DFT results

DFT-r2SCAN gives BaPb3Ti4O12 (I4mm) (remark: doubtful: it includes the strain energy of another functional's geometry) a mixing enthalpy with respect to P4mm PbTiO₃ and P4mm BaTiO₃ of 4.224 meV/atom.